Crystal, System, Theory, Remark, Result
Ti substituting for Ni at the NiGe(010)/Ge(001) interface, at a coverage of 1.55 × 10¹⁴ atoms cm⁻², HSE06, an idealized interface; the same calculation in r2SCAN failed its lab check, n-type Schottky barrier ΦBn 0.64 eV; SBH for holes 0.11 eV
HoS(100)/AlGaAs2(100) [zincblende (110)] stack, -, r²SCAN+rVV10 with HSE06 band edges, this method failed a lab check: a barrier's change between two metals on one substrate; 4f levels left out, barrier height ΦBn 1.29 eV; barrier height ΦBp 0.459 eV
Pb(001) on top of orthorhombic perovskite-structured NaTaO3(001), -, r²SCAN+rVV10 with HSE06 band edges, -, barrier height ΦBn 0.214 eV
Er3Si5/Ge(111) metal-semiconductor junction, -, r²SCAN with HSE06 band edges, 4f levels left out, barrier height ΦBn 0.247 eV; barrier height ΦBp 0.406 eV
Ag(110)/Sr3SiO(100) stack, -, r²SCAN+rVV10 with HSE06 band edges, this method failed a lab check: a barrier's change between two metals on one substrate, barrier height ΦBn 0.722 eV; barrier height ΦBp -0.0386 eV
Ti3AlC(100)/AgIn5Se8(001) stack, -, r²SCAN+rVV10 with HSE06 band edges, this method failed a lab check: a barrier's change between two metals on one substrate, barrier height ΦBn 0.57 eV; barrier height ΦBp 0.62 eV
Pd3B(001)/cubic ZnS(110) stack, -, r²SCAN+rVV10 with HSE06 band edges, this method failed a lab check: a barrier's change between two metals on one substrate, barrier height ΦBn 1.57 eV; barrier height ΦBp 1.84 eV
PtGe2/Ge(100) metal-semiconductor junction, -, r²SCAN with HSE06 band edges, -, barrier height ΦBn 0.743 eV; barrier height ΦBp -0.0908 eV
W2C(101)/HfS2(0001) stack, -, r²SCAN+rVV10 with HSE06 band edges, this method failed a lab check: a barrier's change between two metals on one substrate, barrier height ΦBn 0.370 eV; barrier height ΦBp 1.48 eV
Fm-3m Th(100) on Fm-3m MgSe(100), -, r²SCAN+rVV10 with HSE06 band edges, this method failed a lab check: a barrier's change between two metals on one substrate, barrier height ΦBn -0.03 eV; barrier height ΦBp 2.57 eV
LaRh2/4H-SiC(0001) metal-semiconductor junction, -, r²SCAN with HSE06 band edges, this method failed its lab check, barrier height ΦBn 1.63 eV; barrier height ΦBp 1.51 eV
HfNi2Si2/β-Ga2O3(001) metal-semiconductor junction, -, r²SCAN with HSE06 band edges, this method failed its lab check, barrier height ΦBn 0.24 eV; barrier height ΦBp 3.95 eV
Pd(001) on top of rock salt-structured NaCl(001), -, r²SCAN+rVV10 with HSE06 band edges, -, barrier height ΦBn 2.84 eV
In(101) on In2O3(110) (bixbyite structure), -, r²SCAN+rVV10 with HSE06 band edges, -, barrier height ΦBn -0.23 eV
HoHg(110)/NaCl(100) stack, -, r²SCAN+rVV10 with HSE06 band edges, this method failed a lab check: a barrier's change between two metals on one substrate; 4f levels left out, barrier height ΦBn 1.26 eV; barrier height ΦBp 5.43 eV
Zr/InGaP2(001) metal-semiconductor junction, -, r²SCAN with HSE06 band edges, this method failed a lab check: a barrier's change between two contacts on one III–V crystal; this method failed a lab check: a barrier's change between two nitrides or other such compounds on Si or Ge, barrier height ΦBn 0.557 eV; barrier height ΦBp 1.18 eV
1L α-In2Se3 (tetrahedral In down) on a Rh(111) electrode, -, r²SCAN+rVV10 with HSE06 band edges, "this method failed a lab check: a barrier's change between two contacts, against spectra", barrier height ΦBn 0.54 eV; barrier height ΦBp 0.998 eV
Tc(10-10)/triclinic HfZrO4(110) [baddeleyite (110)] stack, -, r²SCAN+rVV10 with HSE06 band edges, this method failed a lab check: a barrier's change between two metals on one substrate, barrier height ΦBn 1.75 eV; barrier height ΦBp 3.62 eV
VPt/AlSb(110) metal-semiconductor junction, -, r²SCAN with HSE06 band edges, this method failed its lab check, barrier height ΦBn 1.06 eV; barrier height ΦBp 0.51 eV
MoP(10-10)/Mg2Ge(111) stack, -, r²SCAN+rVV10 with HSE06 band edges, this method failed a lab check: a barrier's change between two metals on one substrate, barrier height ΦBn 0.413 eV; barrier height ΦBp 0.00790 eV
Ir2P(110)/InGaN2(100) [wurtzite (11-20)] stack, -, r²SCAN+rVV10 with HSE06 band edges, this method failed a lab check: a barrier's change between two metals on one substrate, barrier height ΦBn 0.283 eV; barrier height ΦBp 1.31 eV
Cu(111) on top of orthorhombic perovskite-structured YAlO3(100), -, r²SCAN+rVV10 with HSE06 band edges, -, barrier height ΦBn 3.36 eV
P63/mmc Hf(10-11) on I41/amd YPO4(110), -, r²SCAN+rVV10 with HSE06 band edges, this method failed a lab check: a barrier's change between two metals on one substrate, barrier height ΦBn 2.42 eV; barrier height ΦBp 5.45 eV
amorphous Si0.7Sc0.3O1.85 on a GaN substrate, -, r²SCAN with hybrid band edges, a learned potential made the glass; this method failed a lab check: barrier for electrons, conduction band offset (Si0.7Sc0.3O1.85 relative to GaN) 3.338 eV
VSi2/CdZnTe2(001) metal-semiconductor junction, -, r²SCAN with HSE06 band edges, this method failed a lab check: a barrier's change between two contacts on one III–V crystal; this method failed a lab check: a barrier's change between two nitrides or other such compounds on Si or Ge, barrier height ΦBn 0.86 eV
Rh(001) on top of rutile-structured MgF2(110), -, r²SCAN+rVV10 with HSE06 band edges, -, barrier height ΦBn 3.21 eV
Ti3Cu4/CdS(000-1) metal-semiconductor junction, -, r²SCAN with HSE06 band edges, this method failed its lab check, barrier height ΦBn 0.32 eV; barrier height ΦBp 1.84 eV
CoIn2/ZnO(10-10) metal-semiconductor junction, -, r²SCAN with HSE06 band edges, this method failed its lab check, barrier height ΦBn 0.11 eV; barrier height ΦBp 2.39 eV
Cu6Sn5(100)/RuIn3(101) stack, -, r²SCAN+rVV10 with HSE06 band edges, this method failed a lab check: a barrier's change between two metals on one substrate, barrier height ΦBn 0.14 eV; barrier height ΦBp 0.42 eV
Nb(110) on top of ZrO2(111) (baddeleyite type), -, r²SCAN+rVV10 with HSE06 band edges, -, barrier height ΦBn 1.11 eV
Ta2Ni on diamond(001), -, r²SCAN with HSE06 band edges, this method failed its lab check, barrier height ΦBn 4.07 eV; barrier height ΦBp 1.23 eV
Cr(110) on top of orthorhombic perovskite-structured NaTaO3(120), -, r²SCAN+rVV10 with HSE06 band edges, -, barrier height ΦBn 0.03 eV